Crystal; Space group; System; Theory; Remark; Result
orthorhombic AlMo5NbPt; Pmm2; -; r2SCAN+SOC; -; V/N 15.6 Å^3/atom
rhombohedral tribarium diantimonide (Ba3Sb2); R-3c; -; DFT-HSE06; -; calculated bandgap energy 1.52 eV
orthorhombic Cd2SeTe2Zn; Cmc21; electron carriers; r2SCAN+SOC; -; "maximum PF/τ at 300 K 1.3 ×10¹⁰ W/(m K² s); maximum PF/τ at 600 K 3.4 ×10¹⁰ W/(m K² s); maximum PF/τ at 900 K 6.3 ×10¹⁰ W/(m K² s)"
tetragonal Ag2BaKTe4; I4mm; -; r2SCAN+rVV10; -; "L* (CIELAB colour) 50; a* 31; CIELAB b* -1; C*ab 31"
NbNiB2; Pnma; -; DFT-r2SCAN; -; "plasma frequency 2.92 eV; rms electron group velocity at EF 3.73 ×10⁵ m/s; product of resistivity and mean free path 22.6 ×10⁻¹⁶ Ω m²; lowest Drude plasma frequency 1.92 eV; ωp,max 3.63 eV; figure of merit ρλ along the optimal transport axis 15.3 ×10⁻¹⁶ Ω m²"
orthorhombic AlPt; Pmmn; -; EAM (force field); doubtful: it relaxed to a cell whose proportions differ from the given one's by over 8%; V/N 15.2 Å^3/atom
monoclinic Ca3Ge2P4; P21/c; valence-band holes; r2SCAN+SOC; The undoped crystal's own electrons and holes change the coefficient by 10 μV/K or more up to 10¹⁸ per cm³ at 900 K, and the second set's often at heavier doping and lower temperature too. Those values hang on the gap, and on giving electrons and holes the same relaxation time. r2SCAN usually makes a gap too narrow. HSE06 gives these bands a gap of 1.37 eV; "maximum PF/τ at 300 K 3.4 ×10¹⁰ W/(m K² s); maximum PF/τ at 600 K 8.1 ×10¹⁰ W/(m K² s); maximum PF/τ at 900 K 14 ×10¹⁰ W/(m K² s)"
monoclinic C16H18O8Zn; C2; -; r2SCAN+rVV10; -; "energy above the hull (EAH) 170 meV/atom; cohesive energy per atom 4.87 eV per atom; calculated density 1.77 g/cm^3"
tetragonal Bi2Pd9Sc; P4/mmm; -; DFT-r2SCAN; -; V/N 16.7 Å^3/atom
rhombohedral Br3IrTe6; R-3c; -; r2SCAN+rVV10; -; "m* of holes parallel to the (001) plane 0.97 mₑ; hole mass parallel to the c-axis 1.2 mₑ"
tetragonal scheelite lutetium niobate; -; -; DFT-r2SCAN; -; highest polar LO phonon frequency 826 1/cm
MgTiZn6; P4/mmm; -; DFT-r2SCAN; -; "volume-specific absorption cross-section σ_abs/V of a small sphere in H₂O (400–700 nm) 9.4 μm²/μm³; volume-specific absorption cross-section σ_abs/V of a small sphere in H₂O (700–1350 nm) 4.9 μm²/μm³"
hexagonal AlAuHf; P-6m2; -; DFT-HSE06; -; lowest zone-centre optic mode frequency (negative when imaginary) 79.50 1/cm
VCr7; I4/mmm; at 6 GPa; MACE-MPA-0 (machine-learned potential); -; V/N 11.7 Å^3/atom
TiCr2AlC2; P63/mmc; -; DFT-r2SCAN; -; "largest local spin moment inside an integration sphere 1.56 μ_B; total energy of the lowest non-AM ordering minus that of the lowest AM ordering -72 meV per magnetic atom"
hexagonal Br2Cl12Sr7; P-6; -; r2SCAN+rVV10; -; E_form -2.84 eV per atom
rhombohedral BeO8Si2Zn3; R3; -; DFT-HSE06; -; calculated bandgap energy 5.40 eV
monoclinic CuGe2P3; Cc; -; DFT-r2SCAN; -; "elastic stiffness constant C11 185 GPa; elastic stiffness constant C12 50.1 GPa; elastic stiffness constant C13 39.8 GPa; elastic stiffness constant C22 182 GPa; elastic stiffness constant C23 40.1 GPa; elastic stiffness constant C33 188 GPa"
CH3NH3F; R3m; -; DFT-HSE06; -; "calculated Eg^dir 8.46 eV; calculated Eg (with SOC) 8.03 eV"
tetragonal Au2CuMg; P4/mmm; -; DFT-r2SCAN; -; DOS(EF) 0.26 per eV per atom
tetragonal AlCoFe6; P4/mmm; -; DFT-r2SCAN; -; "crystal elongation from the Wulff construction 1; Wulff shape flatness 1.06; ⟨γ⟩_Wulff 2.47 J/m2; E_form (5 nm NP) 0.088 eV per atom; sphericity of the equilibrium crystal shape 0.97"
SrCu2Zn10; Fmmm; -; DFT-r2SCAN; -; "imaginary dielectric function ε2 (interband only) at 0.5 eV 132; imaginary dielectric function ε2 (interband only) at 0.75 eV 79; imaginary dielectric function ε2 (interband only) at 1 eV 43; imaginary dielectric function ε2 (interband only) at 1.25 eV 30; imaginary dielectric function ε2 (interband only) at 1.5 eV 25; imaginary dielectric function ε2 (interband only) at 2 eV 23"
β-zirconium diiodide; -; -; HSE06+SOC; -; "thermoelectric power of the undoped crystal parallel to the a axis at 600 K -384 μV/K; thermoelectric power of the undoped crystal parallel to the a axis at 900 K -248 μV/K; thermopower S (undoped, b direction, 600 K) 341 μV/K; thermopower S (undoped, b direction, 900 K) 242 μV/K; undoped thermopower at 600 K with ∇T along c 661 μV/K; undoped thermopower at 900 K with ∇T along c 472 μV/K"
tetragonal Cl2Fe2O4Pb3; I4/mmm; -; r2SCAN+rVV10; -; V/N 16.5 Å^3/atom